Computed values

1. Mn4P6ON12 (I-43m): DFT-r2SCAN phonon contribution to the entropy (T = 50 K) 12 J/(mol K), phonon contribution to the entropy (T = 100 K) 60 J/(mol K), phonon contribution to the entropy (T = 200 K) 184 J/(mol K), phonon contribution to the entropy (T = 298 K) 301 J/(mol K), phonon contribution to the entropy (T = 600 K) 593 J/(mol K), phonon contribution to the entropy (T = 1000 K) 856 J/(mol K)
2. Ta2V4Co3C3 (C2/c): DFT-r2SCAN E_above_hull 54 meV atom⁻¹, cohesion energy 6.38 eV/atom, Fermi-level density of states 0.53 per eV per atom, bare Sommerfeld coefficient 14.9 mJ/(mol K²), density 9.46 g/cm3, formation energy E$_{f}$ calculated with spin–orbit coupling (SOC) -0.406 eV/atom
3. V$_{2}$CAs (P6$_{3}$/mmc): PBEsol+DMFT at 600 K with a fixed double counting, paramagnetic E$_{g}$ (DMFT, paramagnetic) 0.0 eV, DMFT mass enhancement 1.23, γ per formula unit (DMFT) 8.5 mJ/(mol K²), largest instantaneous local magnetic moment along one axis from DMFT 1.79 Bohr magnetons, largest screened local moment along one axis from paramagnetic DMFT 0.14 Bohr magnetons [observed: band gap 0 eV (MAX phase, a metal, no gap), Sommerfeld coefficient 11.68 mJ/(mol K²) (MAX phase, low-temperature heat capacity)]
4. YHfRh$_{2}$ (P4/mmm): DFT-r2SCAN E_above_hull 72 meV atom⁻¹, cohesion energy 6.18 eV/atom, Fermi-level density of states 0.64 per eV per atom, bare Sommerfeld coefficient 6.00 mJ/(mol K²), density 10.65 g/cm3, formation energy E$_{f}$ calculated with spin–orbit coupling (SOC) -0.840 eV/atom